First-principles data

HSEsol run on SnIrBaO6 [P312, no. 149] (remark: not the ground state) finished: unit-cell volume = 137.9 Å³, number of formula units Z = 1
vdW-DF2 run on In4Ba5Te4S7 [Imm2, no. 44] finished: unit-cell volume (Z = 2) = 1401 Å³, volume per atom = 35.02 Å³
PBEsol+D3(BJ) run on Bi2Ca3 [P-3m1, no. 164] finished: unit-cell volume (5 atoms) = 159.6 Å³
HSEsol run on ZnO finished: unit-cell volume = 46.28 Å³, number of atoms in the cell = 4
PET-OMat-S (machine-learned potential) run on Al4Te3S3 [Cm] finished: unit-cell volume = 573.7 Å³, number of atoms in the cell = 20
GGA-PBE run on ZrTiO4 [Pmmm] finished: unit-cell volume (12 atoms) = 143.3 Å³
rVV10 run on C4H4S2 [P21, no. 4] finished: unit-cell volume (20 atoms) = 275.1 Å³
r2SCANh run on GaSiAs [P212121] finished: unit-cell volume (Z = 4) = 240.8 Å³, volume per atom = 20.07 Å³
PET-OMat-S (machine-learned potential) run on Al4HgSb4S [R3m, no. 160] finished: unit-cell volume (hexagonal axes) = 888.7 Å³, number of formula units Z = 3, volume per atom = 29.62 Å³
HSE06+D3 run on CsLa2Br4Cl [I4/mcm] finished: unit-cell volume = 985.9 Å³, number of atoms in the cell = 32
r²SCAN run on Tc3NbTi2 [Cmmm, no. 65] finished: unit-cell volume (12 atoms) = 182.4 Å³, volume per atom = 15.20 Å³
r2SCAN+rVV10 run on Sn2SiO4 [P2/c, no. 13] finished: unit-cell volume = 203.1 Å³, number of formula units Z = 2
r²SCAN run on ZnNiVTi3 [Imm2, no. 44] finished: unit-cell volume = 351.6 Å³, number of atoms in the cell = 24, volume per atom = 14.65 Å³
r²SCAN run on Be2PN3 [Cmc21, no. 36] finished: unit-cell volume (24 atoms) = 187.4 Å³
r²SCAN run on TaAlCaSrO6 [R3, no. 146] finished: unit-cell volume (hexagonal axes, 30 atoms) = 344.1 Å³
SG4 run on Cu3Zn2Ge [R-3m, no. 166] finished: unit-cell volume (hexagonal axes, 18 atoms) = 239.4 Å³, volume per atom = 13.30 Å³